Simulation summary

crystal; space group; functional; result
C4 N4 Te1; No. 19; r²SCAN; "unit cell volume 644.4 Å³; number of formula units Z 4; volume per atom 17.90 Å³"
Ga1 Sb16 Si7 Zn8; No. 82; HSEsol; "unit cell volume (Z = 2) 1720 Å³; volume per atom 26.87 Å³"
Fe1 Ga3 Nb2; No. 194; PET-OMat-S (machine-learned potential); "unit cell volume 179.4 Å³; number of atoms in the cell 12"
4H-Ag; -; PBEsol; "unit cell volume 66.54 Å³; number of atoms in the cell 4"
titanite-type CaGe2O5; No. 15; LDA; unit cell volume (Z = 4) 351.3 Å³
Ga1 Sn1 Ti6; No. 187; PBEsol; unit cell volume (8 atoms) 132.7 Å³
Al1 As2 In2 N1; No. 119; r2SCAN+rVV10; unit cell volume (12 atoms) 259.2 Å³
Ga1 Sn1 Ti1; No. 1; r²SCAN; "unit cell volume 1631 Å³; number of formula units Z 25"
C2 W1 Zr1; No. 187; PET-OMAD-S (machine-learned potential); "unit cell volume 46.31 Å³; number of atoms in the cell 4"
24H-CdI2; No. 156; optB88-vdW; "unit cell volume (Z = 12) 1353 Å³; volume per atom 37.57 Å³"
Ni1 Ta2; No. 225; EAM (force field); unit cell volume (Z = 4) 199.9 Å³
CdHgSSe; R3m; PBE; "unit cell volume (hexagonal axes) 339.9 Å³; number of formula units Z 3"
Cl5 P1; No. 14; HSE06+D3; "unit cell volume 1466 Å³; number of formula units Z 8"
As1 P3 Sc8 Se4; No. 166; PET-OMAD-S (machine-learned potential); "unit cell volume (hexagonal axes) 918.1 Å³; number of formula units Z 3; volume per atom 19.13 Å³"
AgBiO2; P4mm; SevenNet-l3i5+D3(BJ) (machine-learned potential); "unit cell volume (Z = 1) 60.89 Å³; volume per atom 15.22 Å³"
Al4 Ca1 Ge4 Lu1; No. 10; PBE; "unit cell volume 210.6 Å³; number of formula units Z 1"
Gd1 S3 Si1; No. 14; r²SCAN; "unit cell volume 433.8 Å³; number of atoms in the cell 20; volume per atom 21.69 Å³"
Y2ZrC3; I4/mmm; MACE-MPA-0 (machine-learned potential); "unit cell volume (Z = 2) 184.3 Å³; volume per atom 15.36 Å³"
perovskite-type RbNbO3; Amm2; r2SCAN+rVV10; "unit cell volume 135.4 Å³; number of formula units Z 2; volume per atom 13.54 Å³"
Co5PtNi2; I4/mmm; r²SCAN; unit cell volume (16 atoms) 182.6 Å³
VSe2N3Cl2; P-1; rev-vdW-DF2; "unit cell volume 309.3 Å³; number of atoms in the cell 16"
Nb1 W7; No. 229; r²SCAN; unit cell volume (16 atoms) 257.6 Å³
Al3 N1 O3; No. 166; PBE; unit cell volume (hexagonal axes, Z = 6) 393.7 Å³
O1 Te1 Th1; No. 129; r2SCAN+rVV10; unit cell volume (6 atoms) 130.3 Å³
cubic MoC; Fm-3m; r²SCAN; "unit cell volume 83.14 Å³; number of formula units Z 4; volume per atom 10.39 Å³"
Pb2 S2 Se1 Sn1; No. 139; PBEsol; "unit cell volume 310.3 Å³; number of atoms in the cell 12; volume per atom 25.86 Å³"
Bi2 Fe1 La1 O6; No. 146; PBE; unit cell volume (hexagonal axes, Z = 3) 470.1 Å³
Ag1 Al4 Cu1 Ir2; No. 99; PET-OMat-S (machine-learned potential); unit cell volume (8 atoms) 115.2 Å³
PaCu; Pm-3m; r²SCAN; unit cell volume (2 atoms) 38.86 Å³
SiH4; Cmcm; PBEsol; unit cell volume (20 atoms) 135.9 Å³
C6 La1 Th2; No. 15; r²SCAN; unit cell volume (36 atoms) 581.8 Å³
Na2 Nb1 O6 Ta1; No. 123; PBEsol; "unit cell volume 122.9 Å³; number of atoms in the cell 10"